DFT results

## NbTiSn2Se8 (C2/m, #12)
GGA-PBEsol results
cell volume: 593.1 Å³
number of atoms in the cell: 24

## YbHgCl2 (P-3m1, #164)
HSEsol results
unit cell volume: 133.1 Å³
number of formula units Z: 1

## La2AcSb3 (Immm)
r2SCAN+rVV10 results
volume of the unit cell (12 atoms): 434.2 Å³

## CaHgSn (R3m, #160)
r2SCAN+rVV10 results
volume of the conventional unit cell (hexagonal axes): 715.5 Å³
number of atoms in the cell: 27

## rock-salt CsH (Fm-3m)
PET-MAD-S 1.6 (machine-learned potential) results
cell volume V (8 atoms): 259.2 Å³

## ScB3N4 (Cm, #8)
r2SCAN+rVV10 results
cell volume: 144.0 Å³
number of formula units Z: 2

## Rb3Sc(PO4)2 (P-3m1)
r²SCAN results
unit-cell volume: 212.9 Å³
number of atoms in the cell: 14

## NbP2 (I4/mmm)
r²SCAN results
conventional cell volume (6 atoms): 86.34 Å³